First-principles data

FeRhAl2 (space group P4/mmm) was studied in r²SCAN, where its plasma frequency equals 2.91 eV, its rms Fermi velocity equals 4.99 ×10⁵ m/s, its resistivity times mean free path equals 30.4 ×10⁻¹⁶ Ω m², its lowest plasma frequency equals 2.70 eV, its highest plasma frequency equals 3.30 eV and its resistivity times mean free path along best axis equals 25.2 ×10⁻¹⁶ Ω m².

Within r²SCAN, CaMgAgZn (space group F-43m) is found to have a plasma frequency of 6.45 eV, a rms Fermi velocity of 8.24 ×10⁵ m/s and a resistivity times mean free path of 10.2 ×10⁻¹⁶ Ω m².

Ba4Pt2Bi5 (space group P2/m) was studied in r²SCAN+rVV10, where its plasma frequency equals 2.69 eV, its rms Fermi velocity equals 5.20 ×10⁵ m/s, its resistivity times mean free path equals 37.4 ×10⁻¹⁶ Ω m², its lowest plasma frequency equals 2.03 eV, its highest plasma frequency equals 3.63 eV and its resistivity times mean free path along best axis equals 22.6 ×10⁻¹⁶ Ω m².

GdNiSi2 (space group Cmcm) was studied in r²SCAN, where its plasma frequency equals 4.51 eV, its rms Fermi velocity equals 6.00 ×10⁵ m/s, its resistivity times mean free path equals 15.4 ×10⁻¹⁶ Ω m², its lowest plasma frequency equals 3.49 eV, its highest plasma frequency equals 5.03 eV and its resistivity times mean free path along best axis equals 12.6 ×10⁻¹⁶ Ω m².

Pu2AsS (space group R-3m) was studied in r²SCAN, where its plasma frequency equals 0.99 eV, its rms Fermi velocity equals 0.76 ×10⁵ m/s, its resistivity times mean free path equals 39.5 ×10⁻¹⁶ Ω m², its lowest plasma frequency equals 0.16 eV, its highest plasma frequency equals 1.21 eV and its resistivity times mean free path along best axis equals 26.6 ×10⁻¹⁶ Ω m².

Ba3IrZn (space group P2_1/m) was studied in r²SCAN+rVV10, where its plasma frequency equals 2.01 eV, its rms Fermi velocity equals 2.94 ×10⁵ m/s, its resistivity times mean free path equals 38.7 ×10⁻¹⁶ Ω m², its lowest plasma frequency equals 1.84 eV, its highest plasma frequency equals 2.24 eV and its resistivity times mean free path along best axis equals 33.2 ×10⁻¹⁶ Ω m².

V6Cr5Mn (space group Immm) was studied in r²SCAN, where its plasma frequency equals 5.61 eV, its rms Fermi velocity equals 4.29 ×10⁵ m/s, its resistivity times mean free path equals 7.39 ×10⁻¹⁶ Ω m², its lowest plasma frequency equals 5.36 eV, its highest plasma frequency equals 5.96 eV and its resistivity times mean free path along best axis equals 6.50 ×10⁻¹⁶ Ω m².

BaGa2Sn2 (space group I4/mmm) was studied in r²SCAN, where its plasma frequency equals 6.09 eV, its rms Fermi velocity equals 11.4 ×10⁵ m/s, its resistivity times mean free path equals 15.9 ×10⁻¹⁶ Ω m², its lowest plasma frequency equals 2.15 eV, its highest plasma frequency equals 7.31 eV and its resistivity times mean free path along best axis equals 11.3 ×10⁻¹⁶ Ω m².

Within r²SCAN, CaScB4 (space group P6/mmm) is found to have a plasma frequency of 3.96 eV, a rms Fermi velocity of 6.10 ×10⁵ m/s, a resistivity times mean free path of 19.6 ×10⁻¹⁶ Ω m², a lowest plasma frequency of 1.37 eV, a highest plasma frequency of 4.75 eV and a resistivity times mean free path along best axis of 13.7 ×10⁻¹⁶ Ω m².

Within r²SCAN, SrAuZn (space group P-6m2) is found to have a plasma frequency of 5.55 eV, a rms Fermi velocity of 7.70 ×10⁵ m/s, a resistivity times mean free path of 13.8 ×10⁻¹⁶ Ω m², a lowest plasma frequency of 4.30 eV, a highest plasma frequency of 6.08 eV and a resistivity times mean free path along best axis of 11.9 ×10⁻¹⁶ Ω m².

NbVMo4 (space group P4/mmm) was studied in r²SCAN, where its plasma frequency equals 6.43 eV, its rms Fermi velocity equals 7.25 ×10⁵ m/s, its resistivity times mean free path equals 9.84 ×10⁻¹⁶ Ω m², its lowest plasma frequency equals 5.56 eV, its highest plasma frequency equals 6.82 eV and its resistivity times mean free path along best axis equals 8.89 ×10⁻¹⁶ Ω m².

Within r²SCAN, Sc8GeP3Se4 (space group R-3m) is found to have a plasma frequency of 3.99 eV, a rms Fermi velocity of 5.88 ×10⁵ m/s, a resistivity times mean free path of 18.9 ×10⁻¹⁶ Ω m², a lowest plasma frequency of 3.40 eV, a highest plasma frequency of 4.25 eV and a resistivity times mean free path along best axis of 16.9 ×10⁻¹⁶ Ω m².